Calculated properties

| Compound | Space group | Method | Result |
|---|---|---|---|
| hexagonal TiAg2 | P6/mmm | GGA-PBEsol | conventional cell volume (Z = 1) 49.34 Å³ |
| NbSn2Bi | C2/m | r2SCAN+rVV10 | volume of the conventional unit cell 4126 Å³; number of atoms in the cell 160 |
| B20 NiSi | P213 | LDA | unit cell volume 86.57 Å³; number of atoms in the cell 8 |
| hexagonal V3Te4 | P6_3/m | GGA-PBEsol | conventional cell volume 311.8 Å³; number of atoms in the cell 14; volume per atom 22.27 Å³ |
| trigonal GaAlAsSb | P3m1 | PBE+D3(BJ) | cell volume 103.0 Å³; number of formula units Z 1 |
| triclinic BaVSn2F8 | P-1 | SevenNet-l3i5 (machine-learned potential) | unit cell volume (12 atoms) 208.3 Å³ |
| monoclinic Cu16Zn7GeSi8Te16S16 | P2 | r2SCANh | unit cell volume 1413 Å³; number of atoms in the cell 64; volume per atom 22.08 Å³ |
| monoclinic FeB31N32 | C2 | r2SCAN+rVV10 | cell volume 1156 Å³; number of formula units Z 2 |
| hexagonal ScV2N2Br | P-6m2 | PET-OMat-S (machine-learned potential) | cell volume (6 atoms) 79.69 Å³ |
| cubic Li2MgAl | F-43m | HSE | cell volume V (Z = 4) 291.0 Å³ |
| TaNiSi | F-43m | WC | unit cell volume 177.8 Å³; number of atoms in the cell 12; volume per atom 14.82 Å³ |
| monoclinic SnPdTe2S2 | P2/m | r²SCAN | cell volume V (6 atoms) 149.9 Å³ |
| spinel CdIn2Se4 | Fd-3m | r2SCAN+rVV10 | unit cell volume (56 atoms) 1476 Å³ |
| cubic Na2LiAlF6 | Fm-3m | r²SCAN | conventional cell volume 424.9 Å³; number of formula units Z 4 |
| tetragonal Mg2Rh2P | P4/mbm | PET-OMat-S (machine-learned potential) | cell volume 161.7 Å³; number of formula units Z 2; volume per atom 16.17 Å³ |
| rhombohedral CdBe4S2Se3 | R3m | r²SCAN | cell volume (hexagonal axes) 542.7 Å³; number of atoms in the cell 30 |